First-principles data

We ran r²SCAN on Ru$_3$Sc$_2$Ta (Cmmm, no. 65) and found that its V$_{zz}$(Sc) is -0.49 ×10²¹ V/m², its asymmetry parameter η of the Sc EFG tensor is 0.29, its unsigned quadrupole coupling constant (QCC) of Sc is 2.60 MHz, its Sc NQR frequency ν$_{NQR}$ (highest line) is 0.551 MHz, its V$_{zz}$(Ta) is 6.74 ×10²¹ V/m² and its asymmetry parameter η of the Ta EFG tensor is 0.39.
We ran r²SCAN on YFeRuB2 (I-4m2) and found that its V$_{zz}$(Y) is -8.87 ×10²¹ V/m², its asymmetry parameter η of the Y EFG tensor is 0.00, its V$_{zz}$(Fe) is 3.24 ×10²¹ V/m², its asymmetry parameter η of the Fe EFG tensor is 0.00, its V$_{zz}$(Ru) is 4.60 ×10²¹ V/m² and its asymmetry parameter η of the Ru EFG tensor is 0.00.
When AgPdV$_3$ (I4mm, no. 107) is calculated with r²SCAN, the V$_{zz}$(Pd) is -4.85 ×10²¹ V/m², the asymmetry parameter η of the Pd EFG tensor is 0.02, the unsigned quadrupole coupling constant (QCC) of Pd is 77.3 MHz, the Pd NQR frequency ν$_{NQR}$ (highest line) is 23.2 MHz, the V$_{zz}$(Ag) is -4.25 ×10²¹ V/m² and the asymmetry parameter η of the Ag EFG tensor is 0.05.
We ran r²SCAN on HgTiO3 (R-3c) and found that its V$_{zz}$(Ti) is -0.34 ×10²¹ V/m², its asymmetry parameter η of the Ti EFG tensor is 0.00, its unsigned quadrupole coupling constant (QCC) of Ti is 2.03 MHz, its Ti NQR frequency ν$_{NQR}$ (highest line) is 0.434 MHz, its V$_{zz}$(O) is 3.60 ×10²¹ V/m² and its asymmetry parameter η of the O EFG tensor is 0.82.